Calculations on WAg in Pmma with revTPSS yield a conventional cell volume of 63.43 Å³ and a number of atoms in the cell of 4.